Simulation summary

TiCo₂Ni₃Al₄ (P4mm) was studied in PBEsol+DMFT, where its highest long-lived on-site d-electron moment in the paramagnetic (PM) phase equals 0.275 Bohr magnetons and its largest instantaneous d-electron local moment equals 1.633 Bohr magnetons.

Within PBEsol+DMFT, Nb₂HgCl₆ (C2/m) is found to have a highest long-lived on-site d-electron moment in the paramagnetic (PM) phase of 0.120 Bohr magnetons, a largest instantaneous d-electron local moment of 1.631 Bohr magnetons and a mass enhancement m*/m of 1.116.

Within PBEsol+DMFT, a nickel-on-iron substitution (NiFe) in Y₂Mn₃FeSi₄ (P4̄m2) (substituted fraction x = 1/4) is found to have a highest long-lived on-site d-electron moment in the paramagnetic (PM) phase of 2.297 Bohr magnetons and a largest instantaneous d-electron local moment of 2.816 Bohr magnetons.

Within PBEsol+DMFT, ordered Zr₀.₅Ti₀.₅N (Pmma) is found to have a highest long-lived on-site d-electron moment in the paramagnetic (PM) phase of 0.099 Bohr magnetons, a largest instantaneous d-electron local moment of 1.443 Bohr magnetons and a mass enhancement m*/m of 1.139.

CuCoSnSe₄ (Imma) (under biaxial strain of +1% in the (001) plane) was studied in PBEsol+DMFT, where its highest long-lived on-site d-electron moment in the paramagnetic (PM) phase equals 0.153 Bohr magnetons and its largest instantaneous d-electron local moment equals 1.340 Bohr magnetons.

B19 TiAu was studied in PBEsol+DMFT, where its highest long-lived on-site d-electron moment in the paramagnetic (PM) phase equals 0.503 Bohr magnetons, its largest instantaneous d-electron local moment equals 1.726 Bohr magnetons and its mass enhancement m*/m equals 1.532.

SrFeAl₂ (P2₁/m) was studied in PBEsol+DMFT, where its highest long-lived on-site d-electron moment in the paramagnetic (PM) phase equals 1.375 Bohr magnetons, its largest instantaneous d-electron local moment equals 2.049 Bohr magnetons and its mass enhancement m*/m equals 2.456.

Within PBEsol+DMFT, Sr₃Cu₂Fe₂As₄ (P3̄m1) is found to have a highest long-lived on-site d-electron moment in the paramagnetic (PM) phase of 2.598 Bohr magnetons and a largest instantaneous d-electron local moment of 2.799 Bohr magnetons.

A thin (101̄0)-oriented layer of Fe₃Ga (thickness of about 13 Å, with substitution of the outermost Fe by Ti) was studied in PBEsol+DMFT, where its highest long-lived on-site d-electron moment in the paramagnetic (PM) phase equals 1.624 Bohr magnetons and its largest instantaneous d-electron local moment equals 2.238 Bohr magnetons.

Ta₂MoGa (P4/mmm) was studied in PBEsol+DMFT, where its highest long-lived on-site d-electron moment in the paramagnetic (PM) phase equals 0.096 Bohr magnetons, its largest instantaneous d-electron local moment equals 1.660 Bohr magnetons and its mass enhancement m*/m equals 1.014.

Within PBEsol+DMFT, Mn₂SiMoC₄ (P3m1) is found to have a highest long-lived on-site d-electron moment in the paramagnetic (PM) phase of 2.055 Bohr magnetons and a largest instantaneous d-electron local moment of 2.657 Bohr magnetons.

VAl₁₂(001) (Im3̄) (11.3 Å thick film) was studied in PBEsol+DMFT, where its highest long-lived on-site d-electron moment in the paramagnetic (PM) phase equals 0.700 Bohr magnetons, its largest instantaneous d-electron local moment equals 2.070 Bohr magnetons and its mass enhancement m*/m equals 1.192.

VRh2Ga (P4/mmm) was studied in PBEsol+DMFT, where its highest long-lived on-site d-electron moment in the paramagnetic (PM) phase equals 0.397 Bohr magnetons, its largest instantaneous d-electron local moment equals 1.898 Bohr magnetons and its mass enhancement m*/m equals 1.325.

Ti₄O₅(001) (I4/m) (6.2 Å thick film) was studied in PBEsol+DMFT, where its highest long-lived on-site d-electron moment in the paramagnetic (PM) phase equals 0.260 Bohr magnetons, its largest instantaneous d-electron local moment equals 1.437 Bohr magnetons and its mass enhancement m*/m equals 1.414.